First-principles data

Hf4CuZn3 (space group P4/mmm), neutral Hf-on-Zn antisite (site 2 of 2), 32-atom cell, from the pure elements; MACE-MPA-0 (machine-learned potential); formation energy E_f: 1.19 eV
CdK₂CsF₅ (space group Immm, no. 71), neutral K interstitial, 36-atom cell, from the pure elements; DFT (r2SCAN); formation energy E_f: 1.22 eV
Al₂InSc₄N₇ (space group Cm, no. 8), neutral In-on-Sc antisite defect (site 1 of 4), 42-atom cell, from the pure elements; DFT (r2SCAN); formation energy E_f: 4.78 eV
Sc2Ni5Cu5 (space group Pmmm), neutral Ni vacancy (next to 5 Cu and 3 Ni), 24-atom cell, from the pure elements; DFT (r2SCAN); formation energy E_f: 1.33 eV
AgZn2GaO4 (space group I-42m), neutral Ag vacancy, 32-atom cell, from the pure elements; SevenNet-0+D3(BJ) (machine-learned potential); formation energy E_f: 0.33 eV
Zn₂MgSe₃ (space group I-4m2, no. 119), neutral Cu at an interstitial site, 30-atom cell, from the pure elements; r2SCAN+D3(BJ); formation energy E_f: 2.81 eV
ZnSrSb₂ (space group I4/mmm, no. 139), neutral Zn-on-Sb antisite defect (8-fold site), 40-atom cell, from the pure elements; r2SCAN+SOC (remark: doubtful: it includes the strain energy of another functional's geometry); formation energy E_f: 0.66 eV
AlFe₂Ge (space group Fm-3m, no. 225), neutral missing Ge atom, Ge-rich; DFT (r2SCAN) (remark: ends as Fe on Ge's site beside a vacancy of Fe); formation energy E_f: 0.02 eV
Ga7P2AsSb4 (space group R3m), neutral P vacancy (site 2 of 2), 42-atom cell, from the pure elements; BEEF-vdW (remark: doubtful: it includes the strain energy of another functional's geometry); formation energy E_f: 1.47 eV
Ag15In4Bi (space group P4/mmm), neutral In vacancy (site 1 of 2), 40-atom cell, from the pure elements; DFT (PBEsol) (remark: doubtful); formation energy E_f: 1.08 eV
ZnEuGe (space group P6₃/mmc, no. 194), neutral missing Eu atom, Eu-rich; DFT (r2SCAN); formation energy E_f: 3.37 eV
Rb₂GeClBr₃ (space group Immm, no. 71), neutral missing Cl atom, 35-atom cell, from the pure elements; DFT (PBEsol); formation energy E_f: 3.09 eV
Zr₂Hf₄C₃N₃ (space group Pmm2, no. 25), neutral missing N atom (site 2 of 3), 24-atom cell, from the pure elements; PET-MAD-S 1.6 (machine-learned potential); formation energy E_f: 3.63 eV
CdZn3S3Te (space group Cm), neutral Te interstitial, 32-atom cell, from the pure elements; DFT (LDA) (remark: doubtful: it includes the strain energy of another functional's geometry); formation energy E_f: 1.55 eV
Pd₆Pr₃Sb₅ (space group Pmmn, no. 59), neutral missing Pd atom, site 2b at 0.25 0.75 0.48, Pd-rich; DFT (r2SCAN); formation energy E_f: 0.85 eV
InCr₆Si (space group Pm-3, no. 200), neutral missing In atom, 32-atom cell, from the pure elements; DFT (PBEsol); formation energy E_f: 1.83 eV
YFrPo₂ (space group P6₃/mmc, no. 194), neutral H at an interstitial site, 32-atom cell, from the pure elements; hybrid DFT (HSE06) (remark: doubtful: it includes the strain energy of another functional's geometry); formation energy E_f: 1.65 eV
GaTa₃C₂ (space group P6₃/mmc, no. 194), neutral missing Ta atom (3-fold site), 48-atom cell, from the pure elements; DFT (PBEsol); formation energy E_f: 3.50 eV
In₂AuTi (space group P4/mmm, no. 123), neutral missing Ti atom, 32-atom cell, from the pure elements; DFT (PBEsol); formation energy E_f: 0.94 eV
IrNb₂Ta (space group P4₂/mmc, no. 131), neutral missing Ta atom, 32-atom cell, from the pure elements; hybrid DFT (HSE06) (remark: doubtful: it includes the strain energy of another functional's geometry); formation energy E_f: 3.86 eV
Be₄RbAs₃ (space group P4/mmm, no. 123), neutral missing Rb atom, 32-atom cell, from the pure elements; MACE-MPA-0 (machine-learned potential); formation energy E_f: 1.17 eV
Hf₇Ca₂O₁₆ (space group R-3, no. 148), neutral missing Ca atom, Ca-rich; DFT (r2SCAN); formation energy E_f: 9.89 eV
Hf₇C₃ (space group R-3m, no. 166), neutral missing C atom (site 2 of 2), 30-atom cell, Hf-rich; MACE-MPA-0 (machine-learned potential); formation energy E_f: 0.25 eV
TiSiO4 (space group F-43m), neutral O vacancy, 24-atom cell, from the pure elements; MACE-MPA-0 (machine-learned potential); formation energy E_f: 5.94 eV
AlCd₂AgSe₄ (space group I-42m, no. 121), neutral missing Se atom, Se-rich; r2SCAN+rVV10; formation energy E_f: 2.85 eV
Ir₄Sr₇O₁₉ (space group P-1, no. 2), neutral missing O atom, site 2i at 0.18 0.4 0.11, O-rich; DFT (r2SCAN); formation energy E_f: 2.03 eV
BiScTe₃, neutral missing Sc atom in a sheet, 35-atom cell, from the pure elements; DFT (PBEsol) (remark: doubtful); formation energy E_f: 5.19 eV
Ge2SnF8, neutral F vacancy (site 1 of 3) in a sheet, 33-atom cell, from the pure elements; r2SCAN+rVV10; formation energy E_f: 4.39 eV
Na₂Te₃Mo₃O₁₆ (space group C2, no. 5), neutral missing O atom (site 3 of 8), 24-atom cell, from the pure elements; hybrid DFT (HSE06); formation energy E_f: 2.44 eV
Pt3AgZn2 (space group P4/mmm), neutral Zn vacancy, 24-atom cell, from the pure elements; PET-OMat-S (machine-learned potential); formation energy E_f: 2.20 eV
FeTl₂LiF₆ (space group Fm-3m, no. 225), neutral missing Fe atom, 40-atom cell, from the pure elements; DFT (PBEsol); formation energy E_f: 5.21 eV
Ga₄In₃AsSb₆ (space group Cm, no. 8), neutral missing Ga atom (site 3 of 4), 42-atom cell, from the pure elements; hybrid DFT (HSE06) (remark: doubtful: it includes the strain energy of another functional's geometry); formation energy E_f: 3.02 eV